DFT results

- Am2 O5 Ra1 Zn1 [I4/mcm]: r2SCAN net magnetization 1.05 T
- Ag2 F8 La1 [I422]: r2SCAN net magnetization 0.066 T
- Mg(VO)₂(PO₄)₂·4H₂O [I4/m]: r2SCAN+U net magnetization 0.089 T
- Co4 Hf1 Sc1 [F4̄3m]: r2SCAN net magnetization 0.59 T, spin polarization P at the Fermi energy -34 %